cubic Cs₂CaCdF₆ [Fm3̄m, cubic]
functional: r²SCAN, quasi-harmonic to first order, at constant pressure, with the electrons' part, if any
r2SCAN isobaric heat capacity at room temperature: 234 J/(mol K)